DFT results

When the (0001) Au1 Pt3 surface (space group R-3m) is calculated with learned potential, on a structure that it relaxed and DFT didn't, the MLIP adsorption energy of CO at the MLIP-relaxed geometry, without DFT relaxation is -0.24 eV.